formula & space group & functional & density of states at the Fermi level [per eV per atom] \\
\hline
TlFeUSe3 & Cmcm, no. 63 & r2SCAN+rVV10 & 0.47 \\
CaInGaSn & Pmmm, no. 47 & r2SCAN & 0.40 \\
Yb5Pb3 & P63/mcm, no. 193 & r2SCAN & 2.32 \\
Ni3AlB & P63/mmc, no. 194 & r2SCAN & 0.53 \\
half-Heusler UNiSn & - & r2SCAN & 0.17 \\
Sc2Pt2CuZn & Ibam & r2SCAN & 0.51 \\
Sc6Bi5Te & C2/m, no. 12 & r2SCAN+rVV10 & 0.26 \\
Mg2CuGa & Cmcm, no. 63 & r2SCAN & 0.31 \\
Zr2RhCu & Amm2, no. 38 & r2SCAN & 0.84 \\
Y3Mg3CuAuAl & P-6, no. 174 & r2SCAN & 0.57 \\
ZrNb5 & Cmmm, no. 65 & r2SCAN & 1.51 \\
Ag3Ga5 & Imm2, no. 44 & r2SCAN & 0.31 \\
Ti2Au8Zn & C2/m, no. 12 & r2SCAN & 0.43 \\
Sc2WRu5B2 & P4/mbm, no. 127 & r2SCAN & 0.60 \\
La2Co15Al2 & R-3m, no. 166 & r2SCAN & 0.66 \\
BaSi3 & P63/mmc & r2SCAN & 0.34 \\
ScRhIr2B & P4/mmm, no. 123 & r2SCAN & 0.51 \\
Ni2Cu2Zn & C2/m & r2SCAN & 0.58 \\
LaPtAuIn & F-43m, no. 216 & r2SCAN & 0.60 \\
SrNiZn11 & C2/m & r2SCAN & 0.39 \\
ordered AuIn0.5Ga1.5 & P-4m2, no. 115 & r2SCAN & 0.30 \\
TaRu6Ga5 & Cmmm, no. 65 & r2SCAN & 0.66 \\
La6AgIn3 & P21/m, no. 11 & r2SCAN & 0.87 \\
La2Co3Ga & Fmmm, no. 69 & r2SCAN & 0.66 \\